Simulation summary

r2SCAN run on NbPd6Sn (P4/mmm) finished: E_above_hull = 21 meV atom⁻¹, atomisation energy per atom = 4.74 eV/atom, Fermi-level density of states = 0.51 per eV per atom, band value of the electronic specific heat coefficient = 9.60 mJ/(mol K²), density ρ = 11.26 g cm⁻³, E_form (SOC) = -0.447 eV/atom
r2SCAN run on La2Y3Co2 (C2/m) finished: E_above_hull = 75 meV atom⁻¹, atomisation energy per atom = 4.23 eV/atom, Fermi-level density of states = 0.86 per eV per atom, band value of the electronic specific heat coefficient = 14.21 mJ/(mol K²), density ρ = 5.43 g cm⁻³
r2SCAN+rVV10 run on AuInTe2 (P3m1, No. 156) finished: E_above_hull = 68 meV atom⁻¹, atomisation energy per atom = 3.08 eV/atom, Fermi-level density of states = 0.18 per eV per atom, band value of the electronic specific heat coefficient = 1.72 mJ/(mol K²), density ρ = 7.27 g cm⁻³, E_form (SOC) = -0.202 eV/atom
r2SCAN run on Ti4CoNiP2 (Pm, No. 6) finished: E_above_hull = 73 meV atom⁻¹, atomisation energy per atom = 5.27 eV/atom, Fermi-level density of states = 0.61 per eV per atom, band value of the electronic specific heat coefficient = 11.52 mJ/(mol K²), density ρ = 5.57 g cm⁻³
r2SCAN run on Cr2Rh6Pd (C2/m, No. 12) finished: E_above_hull = 69 meV atom⁻¹, atomisation energy per atom = 4.93 eV/atom, Fermi-level density of states = 0.92 per eV per atom, band value of the electronic specific heat coefficient = 19.53 mJ/(mol K²), density ρ = 11.03 g cm⁻³
r2SCAN run on Mg4RhCu3 (P4/mmm, No. 123) finished: E_above_hull = 59 meV atom⁻¹, atomisation energy per atom = 3.18 eV/atom, Fermi-level density of states = 0.42 per eV per atom, band value of the electronic specific heat coefficient = 7.92 mJ/(mol K²), density ρ = 5.40 g cm⁻³
r2SCAN run on Co3PdSb12 (R-3, No. 148) finished: E_above_hull = 15 meV atom⁻¹, atomisation energy per atom = 3.21 eV/atom, Fermi-level density of states = 0.27 per eV per atom, band value of the electronic specific heat coefficient = 10.2 mJ/(mol K²), density ρ = 7.51 g cm⁻³, E_form (SOC) = -0.152 eV/atom
r2SCAN run on Mg4NiPtIn2 (P-6m2, No. 187) finished: E_above_hull = 27 meV atom⁻¹, atomisation energy per atom = 3.13 eV/atom, Fermi-level density of states = 0.35 per eV per atom, band value of the electronic specific heat coefficient = 6.64 mJ/(mol K²), density ρ = 6.33 g cm⁻³, E_form (SOC) = -0.382 eV/atom
r2SCAN run on RuPdCuGe (F-43m, No. 216) finished: E_above_hull = 96 meV atom⁻¹, atomisation energy per atom = 4.71 eV/atom, Fermi-level density of states = 0.42 per eV per atom, band value of the electronic specific heat coefficient = 3.92 mJ/(mol K²), density ρ = 10.7 g cm⁻³
r2SCAN run on NiCuZn5 (P4/mmm, No. 123) finished: E_above_hull = 111 meV atom⁻¹, atomisation energy per atom = 2.33 eV/atom, Fermi-level density of states = 0.34 per eV per atom, band value of the electronic specific heat coefficient = 5.67 mJ/(mol K²), density ρ = 7.73 g cm⁻³
r2SCAN run on Ta3MoS6 (P6322, No. 182) finished: E_above_hull = 21 meV atom⁻¹, atomisation energy per atom = 5.87 eV/atom, Fermi-level density of states = 0.10 per eV per atom, band value of the electronic specific heat coefficient = 2.3 mJ/(mol K²), density ρ = 7.79 g cm⁻³, E_form (SOC) = -1.140 eV/atom
r2SCAN run on YScCoRu (F-43m) finished: E_above_hull = 91 meV atom⁻¹, atomisation energy per atom = 5.07 eV/atom, Fermi-level density of states = 0.63 per eV per atom, band value of the electronic specific heat coefficient = 5.96 mJ/(mol K²), density ρ = 6.83 g cm⁻³